Within hybrid DFT (HSE06), Ru4Mo3W (P-6m2, #187) is found to have a volume of the unit cell of 114.5 Å³ and a number of formula units Z of 1. Within DFT (r2SCAN), Ni6Sc2Si (C2/m, #12) is found to have a volume of the unit cell (18 atoms) of 231.2 Å³. Within DFT (LDA), SbNiS3 (C2/m) is found to have a volume of the unit cell of 370.6 Å³, a number of formula units Z of 4 and a volume per atom of 18.53 Å³. AgPt2Mg3 (P4/mmm, #123) was studied in AM05, where its volume of the unit cell (Z = 1) equals 96.85 Å³.